First-principles data

r2SCAN with HSE06 band edges gives a K dopant on a Ba site (K_Ba) in Zn2SrBaO2Se2 (P3m1) (remark: further charges may be stable) an unpaired-spin count for q = 0 of 1 and an unpaired-spin count for q = -1 of 0.00.

r2SCAN meta-GGA predicts that Cu3PdNi (P-1) has a per-atom electron population of the occupied Ni(3d) states of 8.9, an occupied Ni 3d band center relative to the Fermi level of -1.36 eV, a per-atom electron population of the occupied Pd(4d) states of 9.5, an occupied Pd 4d band center relative to the Fermi level of -3.05 eV, a per-atom electron population of the occupied Cu(3d) states of 9.8 and an occupied Cu 3d band center relative to the Fermi level of -2.67 eV.

r2SCAN+rVV10 predicts that W3Se4Te2 (P-3m1) (on the lattice of Zr3Se4Te2) has a D(E) averaged from about 0.2 eV below to about 0.2 eV above EF of 0.531 states/eV per atom.

HISS gives β-cadmium tellurite (on the r2SCAN structure) a calculated min. direct gap of 4.49 eV.

r2SCAN meta-GGA gives La4ScAg3 (Pmmm) a density of states at the Fermi level of 0.95 per eV per atom.

r2SCAN+rVV10 predicts that Sr2IBrF2 (P4mm) has an energy above the convex hull of 7 meV atom⁻¹, a cohesive energy (E_coh) of 4.73 eV atom⁻¹, a calculated density of 4.88 g/cc and a spin-orbit-corrected formation energy per atom of -3.289 eV atom⁻¹.

HSE12s predicts that TaMoIr2 (I-4m2) (on the lattice of TaFeIr2) has a calculated electronic band gap of 0.00 eV.

r2SCAN meta-GGA predicts that YNaSeTe (I2_12_12_1) (-0.8% biaxial strain in the (001) plane) has a lowest zone-center optical phonon frequency (negative if imaginary) of 55.82 cm⁻¹, an average ε∞ of 4.892 and a polarization-averaged long-wavelength refractive index of 2.212.

WC predicts that RuYNaH6 (F-43m) (-0.8% biaxial strain in the (111) plane) has a calculated minimum direct band gap of 2.507 eV.

SevenNet-l3i5 (machine-learned potential) predicts that an Ag dopant on a Ge site (Ag_Ge) in full-Heusler Co2MnGe (1 in 8) has an energy of substitution of 2.00 eV.

r2SCAN meta-GGA gives Al6CrTi11N6(11-23) surface (P31m) a specific surface energy of 2.15 J/m².

r2SCAN meta-GGA predicts that CdAlNO (Pmc21) (on the lattice of ZnAlNO) (remark: without LO-TO splitting) has a highest-frequency Γ mode without LO–TO splitting of 931 cm⁻¹.